DFT results

PBEsol gives a neutral O vacancy (3-fold site) in In6ReO12 in R-3 (38-atom cell) (remark: doubtful: the moment doesn't fit the electron count, so bands are partly filled on this k-mesh) an electronic density of states near the Fermi level (within about 0.4 eV) of 0.189 states/eV per atom, a spin polarization around the Fermi energy of 55.29 %, a total spin moment m$_{s}$ of the cell of 3.567 μ_B and a maximum atom-resolved spin moment of 1.263 μ_B.

r2SCAN+U gives TlMn2O4 in C2/c a Tl 6s PDOS at E$_{F}$ (states/eV/Tl atom) of 0.075, a Tl 6p PDOS at E$_{F}$ (states/eV/Tl atom) of 0.017, a Mn 3d PDOS at E$_{F}$ (states/eV/Mn atom) of 0.20 and an O 2p PDOS at E$_{F}$ (states/eV/O atom) of 0.11.

PBEsol predicts that GaNaFr$_{2}$Cl$_{5}$F in I4mm, No. 107 (sheared by +3.6% between the [110] and [001] axes) has a strain energy of 1.722 meV atom⁻¹ and a τ of 0.598 GPa.

r2SCAN+rVV10 with HSE06 band edges gives a PdF$_{4}$ (110)/Si (111) heterostructure a VBM of PdF$_{4}$ relative to Si of -1.40 eV and a CBM of PdF$_{4}$ relative to Si of 0.44 eV.

r²SCAN gives ZnCd$_{3}$O$_{4}$ in P$\bar{4}$3m, No. 215 (at a temperature of 300 K) a frequency at which the normalised accumulated lattice thermal conductivity reaches 50% of 52 cm⁻¹ and a frequency at which the normalised accumulated lattice thermal conductivity reaches 90% of 107 cm⁻¹.

HSE06 gives the (10-10) surface of Au2Cu in P-62m (19.5 Å film) (remark: doubtful: it includes the strain energy of another functional's geometry) a surface formation energy of 0.99 J m-2.

r²SCAN predicts that Ni$_{4}$Co$_{25}$ in I$\bar{4}$3m, No. 217 has a G-modulus of 63 GPa and a modulus of elasticity of 171 GPa.

r²SCAN gives Ru$_{3}$Fe in I4/mmm, No. 139 (remark: not the ground state) an electronic density of states near the Fermi level (within about 0.2 eV) of 1.140 states/eV per atom, a mean Fermi velocity ⟨v$_{F}$⟩ of 3.754 10⁵ m/s, a spin polarization around the Fermi energy of 19.20 %, a VRH shear modulus G of 124.3 GPa, an E$_{Hill}$ of 322.7 GPa and an elastic stiffness coefficient c$_{11}$ of 369.4 GPa.

r²SCAN predicts that SnGa$_{2}$Ni$_{9}$ in P4/mmm, No. 123 has a computed band gap with SOC of 0.00 eV.

PBEsol gives Nb$_{2}$TaO$_{6}$ in P4$_{2}$/mnm, No. 136 a computed band gap of 0.00 eV.

r²SCAN predicts that La3Ta2P2N4 in I4/mmm has a reflectivity for light of wavelength 450 nm of 37 %, a reflectivity for light of wavelength 550 nm of 41 %, a reflectivity for light of wavelength 633 nm of 38 % and a reflectivity for light of wavelength 650 nm of 38 %.

r²SCAN predicts that In$_{4}$AuNi in P4/mmm, No. 123 has a Ni 3d PDOS at E$_{F}$ (states/eV/Ni atom) of 0.38, an Au 5d PDOS at E$_{F}$ (states/eV/Au atom) of 0.063, an In 5s PDOS at E$_{F}$ (states/eV/In atom) of 0.058 and an In 5p PDOS at E$_{F}$ (states/eV/In atom) of 0.32.

r²SCAN predicts that Y3Rh2AgIn3 in P-62m has a resistivity at 300 K with current parallel to a of 47 micro-ohm cm and a resistivity parallel to c at 300 K of 21 micro-ohm cm.

LDA predicts that TiMo3S4Te4 in P3m1 (+1% uniaxial strain along [11-20]) has an electronic density of states near the Fermi level (within about 0.4 eV) of 0.321 states/eV per atom.

r2SCAN+U gives Ba2V5O9 in P4/mmm a V/N of 11.9 Å^3/atom.

r2SCAN+rVV10 gives RbGdSe2 in R-3m a compression modulus of 40 GPa.